Q: What does AM05 give for LiTiRhPb (F-43m)?
A: The enthalpy of formation is -0.4 eV/atom.

Q: What does GGA-PBEsol give for lutetium oxyselenide (Lu2O2Se) (P-3m1)?
A: The volume is 16 Å³/atom.

Task: estimate the GGA-PBEsol result for PdTi2B2 (Cmmm).
Answer: min. optical phonon freq. at Γ (imag. as negative) 179.4 cm⁻¹

Q: What does r²SCAN give for CuLa4O7 (C2/m)?
A: The single-crystal elastic constant C11 is 218 GPa, the single-crystal elastic constant C12 is 129 GPa, the single-crystal elastic constant C13 is 87.4 GPa, the single-crystal elastic constant C22 is 230 GPa, the single-crystal elastic constant C23 is 71.2 GPa and the single-crystal elastic constant C33 is 166 GPa.

Q: What does r²SCAN give for the PaYC2 (10-14) surface (R-3m)?
A: The molecular N2 adsorption energy (DFT, r2SCAN) is -0.33 eV.

Q: What does r2SCAN+U give for Ni2CoTi3P6O24 (P1)?
A: The volume is 12 Å³/atom.

Task: estimate the r2SCAN+rVV10 result for TbPr2Rb3S6 (C2/m).
Answer: enthalpy of formation -2.1 eV/atom

Q: What does r²SCAN give for Ti2WP2 (P4/mbm)?
A: The first-neighbor distance r(W–P) is 2.47 Å and the first-neighbor distance r(Ti–P) is 2.50 Å.